DFT-r2SCAN run on Ba2AgSn (P21/m) finished: energy above the convex hull = 79 meV atom⁻¹, cohesion energy = 3.08 eV per atom, electronic density of states at the Fermi level N(E_F) = 0.66 per eV per atom, band-structure Sommerfeld coefficient γ_band = 6.20 mJ/(mol K²), volumetric mass density = 5.37 g/cm3, formation energy with SOC = -0.533 eV per atom
DFT-r2SCAN run on Sc2MgRh4In (R-3m, rhombohedral) finished: energy above the convex hull = 0.0 meV atom⁻¹, cohesion energy = 5.13 eV per atom, electronic density of states at the Fermi level N(E_F) = 0.33 per eV per atom, band-structure Sommerfeld coefficient γ_band = 6.24 mJ/(mol K²), volumetric mass density = 8.31 g/cm3
DFT-r2SCAN run on NbPt4Be3 (P4/mmm) finished: energy above the convex hull = 0.0 meV atom⁻¹, cohesion energy = 5.86 eV per atom, electronic density of states at the Fermi level N(E_F) = 0.26 per eV per atom, band-structure Sommerfeld coefficient γ_band = 4.88 mJ/(mol K²), volumetric mass density = 14.96 g/cm3, formation energy with SOC = -0.769 eV per atom
PBEsol+DMFT run on RhPdAs, (10-10) film, ca. 11 Å thick, in the ordered crystal's own setting, outermost Pd sites occupied by Cu finished: Sommerfeld coefficient = 2.748 mJ/(mol K²)
DFT-r2SCAN run on Mo2NiPd8 (C2/m, monoclinic) finished: energy above the convex hull = 54 meV atom⁻¹, cohesion energy = 4.46 eV per atom, electronic density of states at the Fermi level N(E_F) = 0.81 per eV per atom, band-structure Sommerfeld coefficient γ_band = 21.0 mJ/(mol K²), volumetric mass density = 11.36 g/cm3
DFT-PBEsol run on ScAlTa2O8 (P2/m, monoclinic) finished: min. optical phonon freq. at Γ (imag. as negative) = 48.09 cm^-1, average high-frequency dielectric constant = 5.032, directionally averaged linear coefficient of thermal expansion (CTE) at room temperature = 3.463 10⁻⁶/K, mean Gruneisen parameter ⟨γ⟩ (300 K) = 0.780, constant-pressure heat capacity (Cp) at room temperature = 222.6 J/(mol K), third-law entropy at 298.15 K = 222.0 J/(mol K)
a learned potential, harmonic, at constant volume, on a structure that the potential relaxed and DFT didn't run on Sc9Mo8Re3Ge4Si12 (Pm, monoclinic), element: Ge finished: lattice specific heat C_v at 298 K (harmonic phonons, ML potential) = 785 J/(mol K)
PET-OMAD-S (machine-learned potential) run on In2GaN3 (P-3m1) finished: third-law entropy at 298.15 K = 142.20 J/(mol K)
r2SCAN+rVV10 run on TeS (P212121, orthorhombic) finished: constant-volume heat capacity (Cv, 50 K) = 21.8 J/(mol K), constant-volume heat capacity (Cv, 100 K) = 33.6 J/(mol K), constant-volume heat capacity (Cv, 200 K) = 43.6 J/(mol K), constant-volume heat capacity (Cv, 298 K) = 46.8 J/(mol K), constant-volume heat capacity (Cv, 600 K) = 49.0 J/(mol K), constant-volume heat capacity (Cv, 1000 K) = 49.6 J/(mol K)
DFT-r2SCAN run on CuMnSe2 (P-42m, tetragonal) finished: energy above the convex hull = 57 meV atom⁻¹, cohesion energy = 3.57 eV per atom, electronic density of states at the Fermi level N(E_F) = 0.40 per eV per atom, band-structure Sommerfeld coefficient γ_band = 3.80 mJ/(mol K²), volumetric mass density = 5.12 g/cm3
PBEsol+DMFT run on CoNi5Al2 (I4/mmm, tetragonal) finished: Sommerfeld coefficient = 65.264 mJ/(mol K²)
r2SCAN, harmonic run on LiSc2O3 (C2/m, monoclinic) finished: upper-to-lower edge frequency ratio of the lowest phonon band gap (r2SCAN, 1 if no gap) = 1, ZPVE (r²SCAN) = 62.3 meV atom⁻¹, harmonic vibrational entropy at 298 K from r2SCAN = 103.8 J/(mol K)